Calculated properties

Task: estimate the PBEsol+DMFT result for Heusler FeCo2Sn [Fm-3m].
Answer: largest local d moment surviving at long times in the paramagnet 2.641 μ_B and largest instantaneous d-shell moment m$_{inst}$ 2.809 μ_B

Task: estimate the DD-RSH-CAM result for a tungsten-on-carbon substitution (W$_{\mathrm{C}}$) in 4H-SiC (Wyckoff site 2b, x = 1/3, y = 2/3, z = 0.44) (remark: further charges may be stable).
Answer: ZPL (h⁺ capture at q = 0) 1.89 eV, Franck–Condon shift for hole capture at charge 0 0.24 eV, average phonon energy ⟨ħω⟩ for hole trapping at a defect of charge 0 86 meV, HR factor S, lower limit (h⁺ capture, charge state 0) 2.8, classical hole capture barrier from the configuration coordinate diagram (initial charge 0) 2.80 eV and emission peak energy for radiative hole capture in charge state 0 1.65 eV

Q: What does DFT (r2SCAN) give for the (110) surface of FeN [F-43m] (ending in FeN over FeN, from the bulk band edges)?
A: The valence band maximum below the vacuum level is 4.35 eV.

Q: What does DFT (r2SCAN) give for cubic Co7 Cr1 [Fm$\bar{3}$m]?
A: The average volume per atom is 11.1 Å³/atom.

Q: What does r²SCAN with HSE06's shift give for amorphous In65Si23Ga12 oxide (remark: a learned potential made the glass)?
A: The RI at 633 nm is 1.918.

Task: estimate the DFT (r2SCAN) result for orthorhombic Na1 Ni1 Np1 S3 [Cmcm].
Answer: magnitude of C$_Q$(Ni) 11.7 MHz and highest NQR transition frequency for Ni 5.96 MHz

Q: What does r²SCAN+U give for trigonal F6 Ga1 K1 Ni1 [P312]?
A: The formation energy is -2.79 eV atom⁻¹.

Task: estimate the HSE06+SOC result for n-type carriers in trigonal Ba3 Ca1 O6 Sn2 [P$\bar{3}$m1].
Answer: absolute Seebeck coefficient S(T = 600 K) at doping level N = 1e+18 cm⁻³ -624 uV/K, absolute Seebeck coefficient S(T = 600 K) at doping level N = 1e+19 cm⁻³ -427 uV/K, absolute Seebeck coefficient S(T = 600 K) at doping level N = 1e+20 cm⁻³ -244 uV/K and absolute Seebeck coefficient S(T = 600 K) at doping level N = 1e+21 cm⁻³ -117 uV/K

Task: estimate the r²SCAN+rVV10 result for trigonal ZnC$_2$O$_4$·4H$_2$O [P3$_1$21].
Answer: zinc 3d occupation number per atom 10, centre of gravity of the occupied Zn 3d states with respect to the top of the valence band -3.58 eV, hydrogen 1s occupation number per atom 0.4, centre of gravity of the occupied H 1s states with respect to the top of the valence band -7.08 eV, carbon 2p occupation number per atom 1.9 and centre of gravity of the occupied C 2p states with respect to the top of the valence band -6.50 eV

Q: What does r²SCAN+rVV10 give for monoclinic Br4 Li2 Sn1 [C2/m]?
A: The average volume per atom is 27.4 Å³/atom.

Q: What does DFT (r2SCAN) give for orthorhombic In1 Mg2 N4 P1 [Pmn2$_1$]?
A: The formation energy is -0.86 eV atom⁻¹.

Task: estimate the r²SCAN+U result for monoclinic Mo1 O5 V1 [Cm] (T/K = 300).
Answer: frequency at 50% cumulative lattice thermal conductivity for 100 nm grains 92 cm-1 and frequency at 90% cumulative lattice thermal conductivity for 100 nm grains 323 cm-1